Simulation summary

compound	symmetry	functional	in-plane ρλ product [10⁻¹⁶ Ω m²]	bulk resistivity × MFP, c direction [10⁻¹⁶ Ω m²]	isotropic Poisson ratio (VRH)	longitudinal acoustic velocity (polycrystalline average) [km/s]	polycrystalline shear wave velocity [km/s]	elastic-constant Debye temperature TD [K]
Mg2LaPt2	I4/mmm	PBEsol	16.58	11.57	0.388	3.629	1.553	190.4